rhombohedral BiP (bismuth phosphide) in R3m
functional: DFT (r2SCAN)
unit cell volume (hexagonal axes, Z = 3): 156.7 Å³

cubic AgF6Rb2Rh in Fm-3m
functional: DFT (r2SCAN)
cell volume V (Z = 4): 653.3 Å³

monoclinic AgAuCaGeS4 in C2
functional: PET-OMAD-S (machine-learned potential)
unit cell volume (Z = 2): 348.0 Å³

trigonal Al2In4N5Sb in P3m1
functional: vdW-DF3-opt2
unit cell volume (Z = 1): 195.5 Å³
volume per atom: 16.29 Å³

orthorhombic Ga3NP2 in Imm2
functional: hybrid DFT (HSE06)
unit cell volume (Z = 2): 203.3 Å³

monoclinic AlN2Sc in C2/m
functional: MACE-MPA-0 (machine-learned potential)
conventional cell volume: 241.0 Å³
number of formula units Z: 6

tetragonal GeIrV in P-42m
functional: GAM
unit-cell volume (12 atoms): 202.3 Å³

hexagonal SiC (silicon carbide) in P-6m2
functional: DFT-LDA
unit-cell volume: 42.52 Å³
number of formula units Z: 2

cubic La4Po3Te in Pm-3m
functional: DFT (r2SCAN)
unit cell volume: 288.7 Å³
number of atoms in the cell: 8

tetragonal C2CrMoTiV in P4mm
functional: vdW-DF3-opt1
unit cell volume (6 atoms): 65.99 Å³

rhombohedral As2ScY in R-3m
functional: SCAN+rVV10
unit cell volume (hexagonal axes): 267.9 Å³
number of atoms in the cell: 12
volume per atom: 22.33 Å³

LuY2H4 in Immm
functional: DFT (r2SCAN)
cell volume (Z = 2): 205.5 Å³
volume per atom: 14.68 Å³

olivine-type Mg2S4Si
functional: DFT (r2SCAN)
unit cell volume: 558.0 Å³
number of formula units Z: 4
volume per atom: 19.93 Å³

tetragonal HfNbNi2 in P4/mmm
functional: DFT (r2SCAN)
cell volume V: 60.48 Å³
number of formula units Z: 1
volume per atom: 15.12 Å³

IrPtCu2Al4 in Cmm2
functional: PET-OMat-S (machine-learned potential)
conventional cell volume (16 atoms): 221.9 Å³

CaLa2CrO6 in R-3
functional: DFT (PBEsol)
cell volume (hexagonal axes, Z = 3): 385.9 Å³